Simulation summary

Task: estimate the r²SCANh result for TlTaS3 (Pnma).
Answer: ΔHf -0.98 eV/atom

Task: estimate the r²SCAN+rVV10 result for AlCrSe3 (Cmc2_1).
Answer: ΔHf -0.92 eV/atom